DFT results

r2SCAN predicts that AuPd₈ (#139) has a total magnetic moment of 2.47 μB/formula unit.
r2SCAN gives Pd₆TiGe (#225) a total magnetic moment of 0.00 μB/formula unit.
r2SCAN predicts that Mo₃Li₂Se₄ (#148) has a total magnetic moment of 0.00 μB/formula unit.
r2SCAN predicts that Ti3Rh6Fe2Ni (C2/m) (remark: another spin order may be lower) has a total magnetic moment of 8.88 μB/formula unit.
AM05 gives hexagonal Ce₂O₃ a total magnetic moment of 2.0 μB/formula unit.
r2SCAN+rVV10 predicts that Be₂Si₂As₃P (#5) has a total magnetic moment of 0.00 μB/formula unit.
r2SCAN predicts that PbCaBa (#62) has a total magnetic moment of 0.00 μB/formula unit.
r2SCAN predicts that Rh₂Te (#62) has a total magnetic moment of 0.00 μB/formula unit.